We ran r2SCAN on BaC8 (Fddd) and found that its elastic stiffness C44 is 14.4 GPa, its elastic stiffness C55 is 10.6 GPa and its elastic stiffness C66 is 290 GPa. When tetragonal Ti3Zn2 (I4/mmm) is calculated with r2SCAN, the elastic stiffness C11 is 175 GPa, the elastic stiffness C12 is 48.9 GPa, the elastic stiffness C13 is 118 GPa, the elastic stiffness C33 is 131 GPa, the elastic stiffness C44 is 108 GPa and the elastic stiffness C66 is 39.6 GPa. We ran r2SCAN on monoclinic Ba3ZnSn3 (C2/m) and found that its elastic stiffness C11 is 58.1 GPa, its elastic stiffness C12 is 21.3 GPa, its elastic stiffness C13 is 14.4 GPa, its elastic stiffness C22 is 56.6 GPa, its elastic stiffness C23 is 18.0 GPa and its elastic stiffness C33 is 70.4 GPa. We ran r2SCAN on monoclinic Ni6Zn5Al (P2/m) and found that its elastic stiffness C46 is 22.1 GPa. We ran r2SCAN on hexagonal NiTa4S8 (P63/mmc) and found that its elastic stiffness C11 is 230 GPa, its elastic stiffness C12 is 66.9 GPa, its elastic stiffness C13 is 26.0 GPa, its elastic stiffness C33 is 118 GPa and its elastic stiffness C44 is 42.9 GPa. When Zr2AlSb3 (P-4m2) is calculated with r2SCAN, the elastic stiffness C11 is 175 GPa, the elastic stiffness C12 is 61.1 GPa, the elastic stiffness C13 is 54.3 GPa, the elastic stiffness C33 is 184 GPa, the elastic stiffness C44 is 57.9 GPa and the elastic stiffness C66 is 102 GPa. We ran r2SCAN on orthorhombic CaPdGa2Al (Imm2) and found that its elastic stiffness C11 is 125 GPa, its elastic stiffness C12 is 33.0 GPa, its elastic stiffness C13 is 70.5 GPa, its elastic stiffness C22 is 127 GPa, its elastic stiffness C23 is 68.4 GPa and its elastic stiffness C33 is 130 GPa. We ran r2SCAN on triclinic Nd2(C2O4)(HPO3)2·4H2O (P-1) and found that its elastic stiffness C11 is 107 GPa, its elastic stiffness C12 is 22.4 GPa, its elastic stiffness C13 is 24.6 GPa, its elastic stiffness C22 is 111 GPa, its elastic stiffness C23 is 28.7 GPa and its elastic stiffness C33 is 57.7 GPa. We ran r2SCAN on Zr2CuAg (P4mm) and found that its elastic stiffness C11 is 166 GPa, its elastic stiffness C12 is 84.6 GPa, its elastic stiffness C13 is 101 GPa, its elastic stiffness C33 is 162 GPa, its elastic stiffness C44 is 65.7 GPa and its elastic stiffness C66 is 62.1 GPa. When triclinic C5H10BrN3O (P-1) is calculated with r²SCAN+rVV10, the elastic stiffness C24 is -0.9 GPa, the elastic stiffness C25 is -1.0 GPa, the elastic stiffness C26 is -2.5 GPa, the elastic stiffness C34 is -0.5 GPa, the elastic stiffness C35 is 1.4 GPa and the elastic stiffness C36 is 2.8 GPa. We ran r2SCAN on HfIrCu4 (F-43m) and found that its elastic stiffness C11 is 314 GPa, its elastic stiffness C12 is 145 GPa and its elastic stiffness C44 is 65.3 GPa. When tetragonal MnRhPt2 (P4/mmm) is calculated with r2SCAN, the elastic stiffness C11 is 327 GPa, the elastic stiffness C12 is 186 GPa, the elastic stiffness C13 is 165 GPa, the elastic stiffness C33 is 329 GPa, the elastic stiffness C44 is 130 GPa and the elastic stiffness C66 is 150 GPa. We ran r2SCAN on hexagonal Hf4InAsN2 (P-6m2) and found that its elastic stiffness C11 is 285 GPa, its elastic stiffness C12 is 89.0 GPa, its elastic stiffness C13 is 115 GPa, its elastic stiffness C33 is 291 GPa and its elastic stiffness C44 is 119 GPa. When hexagonal BaGaAsO (P63mc) is calculated with r2SCAN, the elastic stiffness C11 is 108 GPa, the elastic stiffness C12 is 45.7 GPa, the elastic stiffness C13 is 34.1 GPa, the elastic stiffness C33 is 88.4 GPa and the elastic stiffness C44 is 31.8 GPa. When orthorhombic ScPtGa (Pnma) is calculated with r2SCAN, the elastic stiffness C44 is 61.0 GPa, the elastic stiffness C55 is 19.0 GPa and the elastic stiffness C66 is 31.8 GPa. When orthorhombic Sr2PdCuGa4 (Amm2) is calculated with r2SCAN, the elastic stiffness C44 is 16.8 GPa, the elastic stiffness C55 is 21.9 GPa and the elastic stiffness C66 is 48.0 GPa. When orthorhombic V2RhPt5 (Amm2) is calculated with r2SCAN, the elastic stiffness C44 is 108 GPa, the elastic stiffness C55 is 63.5 GPa and the elastic stiffness C66 is 66.4 GPa. We ran r²SCAN+U and HSE06 on orthorhombic Ca2Cr2O5 (Ima2) and found that its elastic stiffness C11 is 260 GPa, its elastic stiffness C12 is 106 GPa, its elastic stiffness C13 is 80.1 GPa, its elastic stiffness C22 is 237 GPa, its elastic stiffness C23 is 91.8 GPa and its elastic stiffness C33 is 215 GPa. We ran r2SCAN on orthorhombic VFe14Ga (Cmmm) and found that its elastic stiffness C11 is 216 GPa, its elastic stiffness C12 is 148 GPa, its elastic stiffness C13 is 126 GPa, its elastic stiffness C22 is 285 GPa, its elastic stiffness C23 is 64.8 GPa and its elastic stiffness C33 is 314 GPa. When tetragonal Sr6(BP4O16)(PO4) (I-4c2) is calculated with r2SCAN, the elastic stiffness C11 is 117 GPa, the elastic stiffness C12 is 47.0 GPa, the elastic stiffness C13 is 49.4 GPa, the elastic stiffness C33 is 148 GPa, the elastic stiffness C44 is 36.9 GPa and the elastic stiffness C66 is 29.5 GPa. We ran r2SCAN on rhombohedral Sc4Rh2CuAu (R-3m) and found that its elastic stiffness C11 is 185 GPa, its elastic stiffness C12 is 99.1 GPa, its elastic stiffness C13 is 94.4 GPa, its elastic stiffness C33 is 187 GPa, its elastic stiffness C44 is 40.2 GPa and its elastic stiffness C14 is -4.9 GPa. When szomolnokite (FeSO4·H2O) (C2/c) is calculated with r²SCAN+U, the elastic stiffness C46 is 4.6 GPa. We ran r2SCAN on triclinic Mg4Ag2In3 (P-1) and found that its elastic stiffness C24 is -3.2 GPa, its elastic stiffness C25 is 0.4 GPa, its elastic stiffness C26 is -0.6 GPa, its elastic stiffness C34 is 4.4 GPa, its elastic stiffness C35 is -0.3 GPa and its elastic stiffness C36 is 0.3 GPa. When orthorhombic Au8Al2Si (Immm) is calculated with r2SCAN (remark: elastically unstable), the elastic stiffness C44 is 20.7 GPa, the elastic stiffness C55 is -7.9 GPa and the elastic stiffness C66 is 45.4 GPa.